Calculated properties

monoclinic YPd3Au9 (C2/m); r2SCAN; E_above_hull: 52 meV/atom; cohesive energy: 3.90 eV atom⁻¹; density of states at the Fermi level: 0.31 per eV per atom; γ_band: 9.6 mJ/(mol K²); crystallographic density D_x: 15.15 g/cm³; ΔH_f (incl. SOC): -0.272 eV atom⁻¹
monoclinic Zr2GaGe (P21/m); r2SCAN; E_above_hull: 0.0 meV/atom; cohesive energy: 5.38 eV atom⁻¹; density of states at the Fermi level: 0.38 per eV per atom; γ_band: 3.64 mJ/(mol K²); crystallographic density D_x: 7.12 g/cm³
tetragonal CaCo4Sn4Ge2 (I-42m); r2SCAN; E_above_hull: 66 meV/atom; cohesive energy: 3.92 eV atom⁻¹; density of states at the Fermi level: 0.43 per eV per atom; γ_band: 11.1 mJ/(mol K²); crystallographic density D_x: 7.77 g/cm³; ΔH_f (incl. SOC): -0.121 eV atom⁻¹
orthorhombic CuPu3S6 (Cmc21); r2SCAN; E_above_hull: 7 meV/atom; cohesive energy: 4.83 eV atom⁻¹; density of states at the Fermi level: 0.84 per eV per atom; γ_band: 19.7 mJ/(mol K²); crystallographic density D_x: 7.29 g/cm³; ΔH_f (incl. SOC): -1.701 eV atom⁻¹
tetragonal Mn3GaN (P4/mmm); PBEsol+DMFT (remark: not the ground state); Sommerfeld parameter γ: 64.95 mJ/(mol K²)
orthorhombic Ta2As (Pnnm); r2SCAN; E_above_hull: 11 meV/atom; cohesive energy: 6.74 eV atom⁻¹; density of states at the Fermi level: 0.41 per eV per atom; γ_band: 2.91 mJ/(mol K²); crystallographic density D_x: 14.24 g/cm³; ΔH_f (incl. SOC): -0.482 eV atom⁻¹
MgTiRh2 (Fm-3m); r2SCAN; E_above_hull: 10 meV/atom; cohesive energy: 5.15 eV atom⁻¹; density of states at the Fermi level: 0.14 per eV per atom; γ_band: 1.32 mJ/(mol K²); crystallographic density D_x: 7.97 g/cm³
hexagonal CaO (P63/mmc); LDA; standard entropy at 298.15 K: 38.68 J/(mol K) [experiment: CaO (rock-salt, Fm-3m): standard entropy = 40 J/(mol K) (298 K)]
alpha-Na2PtO3; r2SCAN; vibrational entropy at 50 K: 6.0 J/(mol K); vibrational entropy at 100 K: 25.2 J/(mol K); vibrational entropy at 200 K: 72.6 J/(mol K); vibrational entropy at 298 K: 114.6 J/(mol K); vibrational entropy at 600 K: 206.4 J/(mol K); vibrational entropy at 1000 K: 279.6 J/(mol K)
orthorhombic TiPd3Au4 (Immm); r2SCAN; E_above_hull: 0.0 meV/atom; cohesive energy: 4.18 eV atom⁻¹; density of states at the Fermi level: 0.37 per eV per atom; γ_band: 6.96 mJ/(mol K²); crystallographic density D_x: 14.81 g/cm³; ΔH_f (incl. SOC): -0.357 eV atom⁻¹
Sr2RhIrZn6 (R-3m); r2SCAN; E_above_hull: 0.0 meV/atom; cohesive energy: 2.88 eV atom⁻¹; density of states at the Fermi level: 0.31 per eV per atom; γ_band: 7.2 mJ/(mol K²); crystallographic density D_x: 6.73 g/cm³; ΔH_f (incl. SOC): -0.375 eV atom⁻¹
tetragonal MoCr4 (I4/m); r2SCAN; E_above_hull: 97 meV/atom; cohesive energy: 3.82 eV atom⁻¹; density of states at the Fermi level: 0.22 per eV per atom; γ_band: 2.60 mJ/(mol K²); crystallographic density D_x: 7.49 g/cm³
rhombohedral La4ZnGa2 (R-3m); r2SCAN; E_above_hull: 66 meV/atom; cohesive energy: 3.72 eV atom⁻¹; density of states at the Fermi level: 0.92 per eV per atom; γ_band: 15.26 mJ/(mol K²); crystallographic density D_x: 6.14 g/cm³
monoclinic Ti5CrN6 (C2/m); PBEsol+DMFT (remark: not the ground state); Sommerfeld parameter γ: 32.60 mJ/(mol K²)
monoclinic Hf3TiN (C2/m); r2SCAN; E_above_hull: 90 meV/atom; cohesive energy: 6.49 eV atom⁻¹; density of states at the Fermi level: 0.96 per eV per atom; γ_band: 11.35 mJ/(mol K²); crystallographic density D_x: 11.26 g/cm³; ΔH_f (incl. SOC): -0.782 eV atom⁻¹
tetragonal Sr2Rh3ZnSn4 (P-4m2); r2SCAN; E_above_hull: 75 meV/atom; cohesive energy: 4.02 eV atom⁻¹; density of states at the Fermi level: 0.63 per eV per atom; γ_band: 14.8 mJ/(mol K²); crystallographic density D_x: 7.51 g/cm³; ΔH_f (incl. SOC): -0.576 eV atom⁻¹
Nb2FeCoIr2Zn2 (P-4m2); r2SCAN; E_above_hull: 69 meV/atom; cohesive energy: 5.27 eV atom⁻¹; density of states at the Fermi level: 0.51 per eV per atom; γ_band: 9.52 mJ/(mol K²); crystallographic density D_x: 11.87 g/cm³; ΔH_f (incl. SOC): -0.338 eV atom⁻¹
monoclinic Hf4ZrTi3O4 (Cm), -1.6% biaxial strain in the (010) plane; PBEsol+DMFT; Sommerfeld parameter γ: 9.22 mJ/(mol K²)
SnGeSe2 (Pmn21); r²SCAN+rVV10; heat capacity at 50 K and constant volume: 45.6 J/(mol K); heat capacity at 100 K and constant volume: 76.8 J/(mol K); heat capacity at 200 K and constant volume: 92.8 J/(mol K); heat capacity at 298 K and constant volume: 96.4 J/(mol K); heat capacity at 600 K and constant volume: 98.8 J/(mol K); heat capacity at 1000 K and constant volume: 99.6 J/(mol K)
tetragonal ZnIn2Sn (P4/mmm); r2SCAN; E_above_hull: 141 meV/atom; cohesive energy: 2.25 eV atom⁻¹; density of states at the Fermi level: 0.45 per eV per atom; γ_band: 4.20 mJ/(mol K²); crystallographic density D_x: 7.28 g/cm³; ΔH_f (incl. SOC): 0.134 eV atom⁻¹
Hf0.7Zr0.2Al0.1O1.95 glass; r²SCAN+rVV10 (remark: a learned potential made the glass); S_vib(300 K): 2.32 k_B per atom; zero-point vibrational energy (ZPVE): 69.8 meV/atom
tetragonal Cr2NiCu (P4/mmm); PBEsol+DMFT; Sommerfeld parameter γ: 16.596 mJ/(mol K²)
Ag6Ga (R-3); r2SCAN; E_above_hull: 32 meV/atom; cohesive energy: 2.84 eV atom⁻¹; density of states at the Fermi level: 0.28 per eV per atom; γ_band: 4.62 mJ/(mol K²); crystallographic density D_x: 9.89 g/cm³
tetragonal YAu2ZnGa (I-4m2); r2SCAN; E_above_hull: 36 meV/atom; cohesive energy: 3.68 eV atom⁻¹; density of states at the Fermi level: 0.43 per eV per atom; γ_band: 5.10 mJ/(mol K²); crystallographic density D_x: 10.54 g/cm³; ΔH_f (incl. SOC): -0.648 eV atom⁻¹